Calculated properties

## LuBiO₃ in Pnma, vacancy on the O sublattice (V_O), site 8d at 0.18 0.56 0.67, in the growth that favours it most
r²SCAN with HSE06 band edges results
remark: further charges may be stable
formation energy at the VBM for charge state +2: -1.50 eV
formation energy at the VBM for charge state +1: 0.64 eV
formation energy at the VBM for charge state 0: 2.64 eV

## Li8Ta2O9 in P-1, interstitial H, in the growth that favours it most
r²SCAN with HSE06 band edges results
formation energy at the VBM for charge state +1: -1.97 eV
formation energy at the VBM for charge state -1: 4.91 eV

## MgTiIrAl in F-43m, Ir vacancy, in the growth that favours it most
r²SCAN with HSE06 band edges results
formation energy at the VBM for charge state -3: 7.26 eV

## CdZnTe₂ in Cm, native Cd interstitial (Cdᵢ), in the growth that favours it most
r²SCAN+rVV10 with HSE06 band edges results
formation energy at the VBM for charge state +2: 0.00 eV
formation energy at the VBM for charge state +1: 0.72 eV
formation energy at the VBM for charge state 0: 1.71 eV
formation energy at the VBM for charge state -1: 4.11 eV

## B3 BeSe, vacancy on the Be sublattice (V_Be), in the growth that favours it most
r²SCAN with HSE06 band edges results
remark: further charges may be stable
formation energy at the VBM for charge state +2: 2.72 eV
formation energy at the VBM for charge state -1: 2.61 eV
formation energy at the VBM for charge state -2: 4.34 eV

## SrGeO3 in P-1, interstitial Sr, in the growth that favours it most
r²SCAN with HSE06 band edges results
remark: further charges may be stable
formation energy at the VBM for charge state +2: -3.23 eV

## CdIn₄As₄Se in R3m, vacancy on the In sublattice (V_In), site 3a at 0 0 0.6, in the growth that favours it most
r²SCAN+rVV10 with HSE06 band edges results
remark: further charges may be stable
formation energy at the VBM for charge state -2: 2.95 eV
formation energy at the VBM for charge state -3: 3.62 eV

## cubic RuTe₂, Br substitutional on Te (Br_Te), in the growth that favours it most
r²SCAN with HSE06 band edges results
formation energy at the VBM for charge state +1: 0.41 eV

## CuAu-ordered CuAlS₂, vacancy on the S sublattice (V_S), in the growth that favours it most
r²SCAN with HSE06 band edges results
formation energy at the VBM for charge state +2: 1.44 eV
formation energy at the VBM for charge state 0: 2.22 eV
formation energy at the VBM for charge state -1: 3.96 eV
formation energy at the VBM for charge state -2: 7.11 eV
formation energy at the VBM for charge state -3: 10.38 eV

## AlN in Fm-3m, P substitutional on N (P_N), in the growth that favours it most
r²SCAN with HSE06 band edges results
formation energy at the VBM for charge state 0: 5.63 eV
formation energy at the VBM for charge state -1: 11.74 eV
formation energy at the VBM for charge state -2: 18.17 eV

## AgCdInS3 in Cm, In vacancy, in the growth that favours it most
r²SCAN+rVV10 with HSE06 band edges results
remark: further charges may be stable
formation energy at the VBM for charge state +1: 1.93 eV
formation energy at the VBM for charge state 0: 2.91 eV
formation energy at the VBM for charge state -1: 2.98 eV
formation energy at the VBM for charge state -2: 3.94 eV
formation energy at the VBM for charge state -3: 5.27 eV

## Ga₇AlP₈ in F-43m, P on the Al site (P_Al), in the growth that favours it most
r²SCAN with HSE06 band edges results
formation energy at the VBM for charge state +2: -0.33 eV
formation energy at the VBM for charge state +1: 0.68 eV
formation energy at the VBM for charge state 0: 2.02 eV
formation energy at the VBM for charge state -1: 3.98 eV
formation energy at the VBM for charge state -2: 6.31 eV

## pyrite-type GeN2 in Pa-3, Si on N's site, in equilibrium with the phases into which the crystal would decompose
r²SCAN with HSE06 band edges results
formation energy at the VBM for charge state +3: 6.87 eV
formation energy at the VBM for charge state +2: 6.94 eV
formation energy at the VBM for charge state +1: 7.26 eV
formation energy at the VBM for charge state 0: 8.05 eV
formation energy at the VBM for charge state -1: 9.14 eV

## rhombohedral YOF in R-3m, vacancy on the Y sublattice (V_Y), in the growth that favours it most
r²SCAN with HSE06 band edges results
formation energy at the VBM for charge state +2: 2.86 eV
formation energy at the VBM for charge state +1: 3.71 eV
formation energy at the VBM for charge state 0: 5.82 eV
formation energy at the VBM for charge state -2: 9.81 eV
formation energy at the VBM for charge state -3: 11.97 eV

## HgCd₂Se₂S in Cmc2₁, N substitutional on S (N_S), in the growth that favours it most
r²SCAN+rVV10 with HSE06 band edges results
formation energy at the VBM for charge state 0: 4.30 eV
formation energy at the VBM for charge state -1: 4.37 eV

## ZnGaON in Pca2₁, C substitutional on O (C_O), in equilibrium with the phases into which the crystal would decompose
r²SCAN with HSE06 band edges results
formation energy at the VBM for charge state +2: 3.12 eV
formation energy at the VBM for charge state +1: 3.28 eV
formation energy at the VBM for charge state 0: 4.25 eV
formation energy at the VBM for charge state -1: 6.01 eV
formation energy at the VBM for charge state -2: 8.61 eV